DFT results

DFT (r2SCAN) gives RhPd₆Pt₁₂ [R3̄] a Rh-projected spin moment magnitude from a calculation with spin-orbit coupling of 1.12 μB, a Pd-projected spin moment magnitude from a calculation with spin-orbit coupling of 0.23 μB, a Pt-projected spin moment magnitude from a calculation with spin-orbit coupling of 0.23 μB and a total spin magnetic moment with spin-orbit coupling of 5.11 μB per formula unit. SOGGA predicts that a substitutional Cd impurity at the Mg site in chalcopyrite MgSiP₂ (1-in-16 replacement) has a calculated max. energy gap near EF of 1.143 eV and a calculated gap between the highest occupied and lowest unoccupied levels of 1.143 eV. Experiment gives undoped MgSiP2 (chalcopyrite, I-42d) a band gap of 2.03 eV (298 K, pseudodirect, E perpendicular to c, photoconductivity).